Calculated properties

We ran r²SCAN on Na2AlGaSe4 in I-42m and found that its unit-cell volume is 370.2 Å³ and its number of formula units Z is 2. We ran GGA-PBE on cubic LiIn2Ge in F-43m, no. 216 and found that its volume of the conventional unit cell (Z = 4) is 363.3 Å³ and its volume per atom is 22.71 Å³.